Simulation summary

We ran PBEsol on SnHg₃S₄ in P4̄3m, no. 215 and found that its Poisson's ratio (Voigt–Reuss–Hill average) is 0.469, its vL (polycrystal) is 2.986 km/s and its Debye temperature derived from elastic moduli is 80.91 K.
When Rb3NiH6 in Fm-3m is calculated with PBEsol, the Poisson's ratio (Voigt–Reuss–Hill average) is 0.276, the vL (polycrystal) is 3.217 km/s, the shear sound speed (polycrystalline) is 1.790 km/s and the Debye temperature derived from elastic moduli is 237.2 K.
We ran PBEsol on SrCaAuBi in F-43m and found that its Poisson's ratio (Voigt–Reuss–Hill average) is 0.288, its vL (polycrystal) is 3.055 km/s, its shear sound speed (polycrystalline) is 1.667 km/s and its Debye temperature derived from elastic moduli is 181.7 K.
When Cu₂In₂SO₃ in Cm, no. 8 is calculated with MACE-MPA-0+D3(BJ) (machine-learned potential), the Poisson's ratio (Voigt–Reuss–Hill average) is 0.360, the vL (polycrystal) is 4.538 km/s, the shear sound speed (polycrystalline) is 2.124 km/s and the Debye temperature derived from elastic moduli is 291.1 K.